We ran r2SCAN on CaSnP4O12 [C2/c] and found that its unit cell volume is 1084 Å³ and its number of formula units Z is 4.
When Sc2HfS4 [Cmmm] is calculated with WC, the unit cell volume (Z = 2) is 266.1 Å³ and the volume per atom is 19.01 Å³.
We ran PBE on MgSO4 [P3121] and found that its unit cell volume (Z = 3) is 271.4 Å³.
We ran SevenNet-l3i5 (machine-learned potential) on Ti3ZnAlIn [I4/mmm] and found that its unit cell volume is 407.0 Å³, its number of formula units Z is 4 and its volume per atom is 16.96 Å³.
When Ba6AuIn2N [P21/c] is calculated with r2SCAN, the unit cell volume is 800.6 Å³ and the number of atoms in the cell is 20.
When Ba3SrTaNbS9 [P3m1] is calculated with r2SCAN, the unit cell volume (15 atoms) is 410.8 Å³.
We ran r²SCAN+D3(BJ)-ATM on ZrTiSb [P4/nmm] and found that its unit cell volume (Z = 2) is 121.8 Å³.
When TaMoCSi [R3m] is calculated with SevenNet-l3i5 (machine-learned potential), the unit cell volume (hexagonal axes) is 162.1 Å³ and the number of formula units Z is 3.
When 33R-SiC [R3m] is calculated with PET-OMat-S (machine-learned potential), the unit cell volume (hexagonal axes, 66 atoms) is 692.2 Å³ and the volume per atom is 10.49 Å³.
When TiAs2O6F2 [P-3m1] is calculated with HSE06+D3, the unit cell volume (11 atoms) is 156.6 Å³.
When BaAg2Si2 [I4/mmm] is calculated with r2SCAN, the unit cell volume is 217.7 Å³ and the number of formula units Z is 2.
When In2GaBP4 [P1] is calculated with PBEsol, the unit cell volume (16 atoms) is 320.4 Å³.